Simulation summary

We ran DFT (r2SCAN) on Rh2Pt3Cu3 (Immm, no. 71) and found that its dNN(Pt–Cu) is 2.66 Å and its first-neighbor distance r(Rh–Rh) is 2.66 Å.